First-principles data

vacancy-ordered double perovskite caesium hafnium chloride | DFT-PBE | V/N 34.5 Å^3/atom
SrMg2P2 (P-3m1) | DFT-PBE | V/N 23.4 Å^3/atom